Simulation summary

crystal  space group  functional  result  observed
Ca2CrWO6  P-1  r2SCAN+U  formation energy relative to the convex hull 41 meV atom⁻¹; ρ 5.98 g cm⁻³  -
K$_{2}$HfP$_{2}$O$_{8}$  P-3  r2SCAN  formation energy relative to the convex hull 0.0 meV atom⁻¹; atomisation energy per atom 5.73 eV atom⁻¹; ρ 3.57 g cm⁻³; formation energy per atom including spin-orbit coupling -2.839 eV atom⁻¹  -
K2(ClF4)(HF2)  P-1  r2SCAN  formation energy relative to the convex hull 25 meV atom⁻¹; atomisation energy per atom 2.93 eV atom⁻¹; ρ 2.52 g cm⁻³  -
MgCPH$_{6}$Cl$_{3}$  P1  r2SCAN+rVV10  formation energy relative to the convex hull 0.0 meV atom⁻¹; atomisation energy per atom 3.38 eV atom⁻¹; ρ 1.72 g cm⁻³  -
AuLaSrSe$_{2}$S  Cmcm  r2SCAN+rVV10  formation energy relative to the convex hull 78 meV atom⁻¹; atomisation energy per atom 4.86 eV atom⁻¹; ρ 6.62 g cm⁻³; formation energy per atom including spin-orbit coupling -1.781 eV atom⁻¹  -
HfMgTeO$_{6}$  P-31c  r2SCAN  formation energy relative to the convex hull 103 meV atom⁻¹; atomisation energy per atom 5.39 eV atom⁻¹; ρ 6.61 g cm⁻³; formation energy per atom including spin-orbit coupling -2.338 eV atom⁻¹  -
Na2SrPuS4  P2/m  r2SCAN  formation energy relative to the convex hull 37 meV atom⁻¹; atomisation energy per atom 4.23 eV atom⁻¹; ρ 4.31 g cm⁻³; formation energy per atom including spin-orbit coupling -1.858 eV atom⁻¹  -
TaCoSr$_{3}$O$_{7}$  Aea2  r2SCAN+U  formation energy relative to the convex hull 26 meV atom⁻¹; ρ 6.30 g cm⁻³; formation energy per atom including spin-orbit coupling -2.889 eV atom⁻¹  -
LaMnN3  P-1  r2SCAN  formation energy relative to the convex hull 59 meV atom⁻¹; atomisation energy per atom 5.18 eV atom⁻¹; ρ 5.77 g cm⁻³  -
Fe$_{2}$Ba$_{3}$O$_{6}$  I4/mmm  r2SCAN+U  formation energy relative to the convex hull 0.0 meV atom⁻¹; ρ 5.98 g cm⁻³  -
full-Heusler CrFe$_{2}$Si  -  r2SCAN  formation energy relative to the convex hull 123 meV atom⁻¹; atomisation energy per atom 4.45 eV atom⁻¹; ρ 7.42 g cm⁻³  -
AuCeKS$_{3}$  Cmcm  r2SCAN+rVV10  formation energy relative to the convex hull 17 meV atom⁻¹; atomisation energy per atom 4.51 eV atom⁻¹; ρ 5.33 g cm⁻³; formation energy per atom including spin-orbit coupling -1.464 eV atom⁻¹  -
AlPdY$_{4}$  C2/c  r2SCAN  formation energy relative to the convex hull 109 meV atom⁻¹; atomisation energy per atom 4.41 eV atom⁻¹; ρ 4.93 g cm⁻³  -
CaFeO2Cl  C2/m  r2SCAN+U  formation energy relative to the convex hull 0.0 meV atom⁻¹; ρ 3.33 g cm⁻³  -
InAlCr2O6  R3  r2SCAN+U  formation energy relative to the convex hull 54 meV atom⁻¹; ρ 5.60 g cm⁻³  -
In$_{2}$ZnTe$_{4}$  I-42m  r2SCAN+rVV10  formation energy relative to the convex hull 0.0 meV atom⁻¹; atomisation energy per atom 2.90 eV atom⁻¹; ρ 5.69 g cm⁻³; formation energy per atom including spin-orbit coupling -0.464 eV atom⁻¹  In2ZnTe4 (defect chalcopyrite, I-4): density 5.83 g/cm³